Computed values

According to AMSET without the carriers' screening of phonons (r2SCAN's bands fitted to HSE06's, with spin-orbit coupling), RbBiTe2 in R-3m has a mobility of holes at 600 K by AMSET of 2 cm²/(V s), a peak power factor with holes at 600 K by AMSET of 5.4 μW/(cm K²), a Seebeck coefficient with 10¹⁹ holes per cm³ at 600 K by AMSET of 517 μV/K, a peak figure of merit with holes at 600 K for an assumed lattice of 0.28, a mobility of holes at 600 K by AMSET along the second-best axis of 3 cm²/(V s) and a rate at which polar phonons scatter holes in the pure crystal at 600 K of 485.9 per ps.